r2SCAN meta-GGA predicts that Y3Au3Al8 in #12 has a single-crystal elastic constant C44 of 52.0 GPa, a single-crystal elastic constant C55 of 35.3 GPa, a single-crystal elastic constant C66 of 63.5 GPa, a single-crystal elastic constant C15 of 2.2 GPa, a single-crystal elastic constant C25 of -11.1 GPa and a single-crystal elastic constant C35 of 11.3 GPa.

r2SCAN+U gives elpasolite Cs2KCrF6 a single-crystal elastic constant C11 of 79.8 GPa, a single-crystal elastic constant C12 of 21.5 GPa and a single-crystal elastic constant C44 of 16.2 GPa.

r2SCAN meta-GGA predicts that NiRhIrPd in P4mm has a single-crystal elastic constant C11 of 439 GPa, a single-crystal elastic constant C12 of 135 GPa, a single-crystal elastic constant C13 of 185 GPa, a single-crystal elastic constant C33 of 320 GPa, a single-crystal elastic constant C44 of 148 GPa and a single-crystal elastic constant C66 of 109 GPa.

r2SCAN meta-GGA gives Ba3GaSn3 in #12 a single-crystal elastic constant C46 of -1.1 GPa.

r2SCAN meta-GGA gives La3PdAg in #2 a single-crystal elastic constant C24 of -1.8 GPa, a single-crystal elastic constant C25 of -0.6 GPa, a single-crystal elastic constant C26 of 7.6 GPa, a single-crystal elastic constant C34 of -2.9 GPa, a single-crystal elastic constant C35 of 0.8 GPa and a single-crystal elastic constant C36 of 1.8 GPa.

r2SCAN+rVV10 predicts that C12H16F6N2O4V2 in #2 has a single-crystal elastic constant C11 of 80.2 GPa, a single-crystal elastic constant C12 of 11.9 GPa, a single-crystal elastic constant C13 of 34.8 GPa, a single-crystal elastic constant C22 of 41.6 GPa, a single-crystal elastic constant C23 of 14.3 GPa and a single-crystal elastic constant C33 of 87.8 GPa.

r2SCAN meta-GGA gives CdGaPS in #160 a single-crystal elastic constant C11 of 121 GPa, a single-crystal elastic constant C12 of 44.5 GPa, a single-crystal elastic constant C13 of 43.5 GPa, a single-crystal elastic constant C33 of 150 GPa, a single-crystal elastic constant C44 of 28.6 GPa and a single-crystal elastic constant C14 of -10.6 GPa.

r2SCAN meta-GGA predicts that CrFeGe2 in #4 has a single-crystal elastic constant C44 of 77.5 GPa, a single-crystal elastic constant C55 of 80.0 GPa, a single-crystal elastic constant C66 of 85.2 GPa, a single-crystal elastic constant C15 of 7.4 GPa, a single-crystal elastic constant C25 of 6.4 GPa and a single-crystal elastic constant C35 of -2.8 GPa.

r2SCAN+rVV10 gives Ca(N3)2·2H2O in P21/c a single-crystal elastic constant C44 of 11.7 GPa, a single-crystal elastic constant C55 of 15.6 GPa, a single-crystal elastic constant C66 of 30.9 GPa, a single-crystal elastic constant C15 of 10.9 GPa, a single-crystal elastic constant C25 of 4.0 GPa and a single-crystal elastic constant C35 of 7.5 GPa.

r2SCAN+rVV10 gives K4SnSe4 in #62 a single-crystal elastic constant C11 of 18.6 GPa, a single-crystal elastic constant C12 of 9.5 GPa, a single-crystal elastic constant C13 of 14.2 GPa, a single-crystal elastic constant C22 of 32.3 GPa, a single-crystal elastic constant C23 of 17.3 GPa and a single-crystal elastic constant C33 of 32.4 GPa.

r2SCAN+U and HSE06 predicts that Co-1212 (Sr2YCu2CoO7) has a single-crystal elastic constant C11 of 191 GPa, a single-crystal elastic constant C12 of 76.1 GPa, a single-crystal elastic constant C13 of 70.5 GPa, a single-crystal elastic constant C22 of 244 GPa, a single-crystal elastic constant C23 of 89.9 GPa and a single-crystal elastic constant C33 of 262 GPa.

r2SCAN+U predicts that Sc2AlCrO6 in #146 has a single-crystal elastic constant C11 of 377 GPa, a single-crystal elastic constant C12 of 176 GPa, a single-crystal elastic constant C13 of 123 GPa, a single-crystal elastic constant C33 of 265 GPa, a single-crystal elastic constant C44 of 111 GPa and a single-crystal elastic constant C14 of 3.1 GPa.